We ran LDA on S₅TeZr₃ [P3m1] and found that its unit-cell volume is 199.8 Å³ and its number of atoms in the cell is 9. We ran r2SCANh on AsInTe₃ [P2₁/m] and found that its unit-cell volume (Z = 2) is 310.9 Å³. We ran GGA-PBEsol on MoNbO₄ [C2/m] and found that its unit-cell volume (Z = 4) is 267.2 Å³ and its volume per atom is 11.13 Å³. We ran r²SCAN on As₂LaMg₂ [P3̄m1] and found that its unit-cell volume is 120.3 Å³ and its number of atoms in the cell is 5. When cobalt tetrafluoride (CoF₄) [I4₁md] is calculated with r2SCAN+U, the unit-cell volume (20 atoms) is 217.6 Å³. When GaAlSb2 [P3m1] is calculated with r²SCAN, the unit-cell volume (4 atoms) is 116.6 Å³. When Mo₄Nb₃Ru₂ [P3̄m1] is calculated with r²SCAN, the unit-cell volume is 142.7 Å³ and the number of formula units Z is 1. We ran r²SCAN on CsCu3O2 [P-3m1] and found that its unit-cell volume is 126.3 Å³ and its number of formula units Z is 1. We ran GGA-PBE on Al₂In₄N₃Sb₃ [Cm] and found that its unit-cell volume (Z = 2) is 555.9 Å³. When CMg₂N₂O [C2/m] is calculated with r2SCAN+rVV10, the unit-cell volume (Z = 4) is 240.5 Å³. We ran MACE-MPA-0 (machine-learned potential) on Mo₂Nb₂Ti₃ [C2/m] and found that its unit-cell volume (Z = 2) is 237.2 Å³. When CaCsH₄K [I4mm] is calculated with GGA-PBEsol, the unit-cell volume is 291.5 Å³ and the number of formula units Z is 2.